{"formula": "LiHgPb₂", "sg": "P4/mmm, tetragonal", "xc": "r²SCAN", "cell volume [Å³]": 198.3, "number of atoms in the cell": 8}
{"formula": "(Se₂S₆)(I₂)", "sg": "C2/c, monoclinic", "xc": "r²SCAN+rVV10", "cell volume (Z = 4) [Å³]": 1255}
{"formula": "Zr2O3Te", "sg": "Pca21", "xc": "r²SCAN+rVV10", "volume of the conventional unit cell (Z = 4) [Å³]": 375.6, "volume per atom [Å³]": 15.65}
{"formula": "Al2Te3", "sg": "P-3m1", "xc": "PBE+D3(BJ)", "cell volume V [Å³]": 133.0, "number of atoms in the cell": 5, "volume per atom [Å³]": 26.60}